DFT results

We ran r2SCAN on the 119Sn Mössbauer spectrum of CaPt2SnSi (P4/nmm) and found that its Sn isomer shift δ (vs. CaSnO3 or SnO2) is 1.70 mm/s, its tin quadrupole splitting Δ is 0.94 mm/s, its Vzz at the Sn nucleus is -11.3 ×10²¹ V/m² and its asymmetry parameter of the electric field gradient at Sn is 0.00. When the Mössbauer hyperfine parameters of 119Sn in Na3Sc3SnSe8 (R-3m, No. 166) is calculated with r2SCAN+rVV10, the Sn isomer shift δ (vs. CaSnO3 or SnO2) is 1.34 mm/s, the tin quadrupole splitting Δ is 0.18 mm/s, the Vzz at the Sn nucleus is -2.16 ×10²¹ V/m² and the asymmetry parameter of the electric field gradient at Sn is 0.00. We ran r2SCAN on the Mössbauer hyperfine parameters of 119Sn in YbNiSn (Pnma, No. 62) and found that its Sn isomer shift δ (vs. CaSnO3 or SnO2) is 1.72 mm/s, its tin quadrupole splitting Δ is -0.83 mm/s, its Vzz at the Sn nucleus is 10.0 ×10²¹ V/m² and its asymmetry parameter of the electric field gradient at Sn is 0.04. We ran r2SCAN on the Mössbauer hyperfine parameters of 119Sn in ZnSnP2O7 (P-1, No. 2) and found that its Sn isomer shift δ (vs. CaSnO3 or SnO2) is 3.77 mm/s, its tin quadrupole splitting Δ is 1.55 mm/s, its Vzz at the Sn nucleus is -17.7 ×10²¹ V/m² and its asymmetry parameter of the electric field gradient at Sn is 0.60.